formula, case, theory, workfunction [eV]
BiCuCa, "slab cut parallel to the (110) plane, about 9 Å thick, with Ba for the outermost Ca", MS0, 2.02